DFT results

WMg2B6 (P6/mmm) by r²SCAN → computed band gap with spin-orbit coupling 0.00 eV
Co2Mn2Hf3 (C2/m) by GGA-PBEsol → mean distance from the Mn site to its 2 nearest neighbours 2.459 Å
Cr3MnTl2F12 (R-3m) by r2SCAN+U → states at Fermi level with spin-orbit coupling 0.22 per eV per atom
AlTaO4 (Pbcn), F on O's site, site 8d at 0.23 0.19 0.08 by r2SCAN with HSE06 band edges (remark: further charges may be stable) → transition level above valence band (+1/0) 4.50 eV, transition level below conduction band (+1/0) 0.46 eV
BaO2 (Pnma) by r²SCAN → strongest infrared line 138 cm-1, strongest infrared line's intensity 210 km/mol, total infrared intensity 930 km/mol, highest polar longitudinal frequency 931 cm-1
CdC10N2H8I2 (Cmmm) by r2SCAN+rVV10 → mean Bader basin volume (N) 14.5 Å³, mean Bader basin volume (H) 6.1 Å³, mean Bader basin volume (Cd) 17.1 Å³, mean Bader basin volume (C) 11.7 Å³, mean Bader basin volume (I) 47.7 Å³
Au5PdSr6 (Cmmm) by r²SCAN → width of hyperbolic range 0.00 eV, mean interband ε2 from 800 to 2500 nm 4.4
Fe7Pd3 (C2/m), ferromagnetic configuration by LDA → density of states within about 0.4 eV of the Fermi level 1.000 states/eV per atom, spin polarisation near the Fermi level -60.75 %, largest spin moment on one atom 2.830 μB